r²SCAN predicts that Y2SSeH2 (space group P-3m1) has an E_f of -1.72 eV atom⁻¹.
r²SCAN predicts that Na4Li8Sn3P (space group Pm-3m) has a spectral width of the transparent region above the lowest plasmon frequency of 0.00 eV, a width of the spectral range with hyperbolic behavior of 0.00 eV, a CIELAB chroma C*_ab of 32, a L* colour parameter of 40, a CIE a* of 7 and a b* of -31.
r²SCAN gives Mn4Pt2Cu2N (space group No. 123) a shear modulus μ of 76 GPa and an E of 195 GPa.
r2SCAN + spin-orbit coupling gives electrons in KAs4O6Br (space group P6/mmm) a thermoelectric power (TEP) at room temperature with doping of 1e+18 per cubic centimetre of -573 μV/K, a thermoelectric power (TEP) at room temperature with doping of 1e+19 per cubic centimetre of -379 μV/K, a thermoelectric power (TEP) at room temperature with doping of 1e+20 per cubic centimetre of -210 μV/K and a thermoelectric power (TEP) at room temperature with doping of 1e+21 per cubic centimetre of -84 μV/K.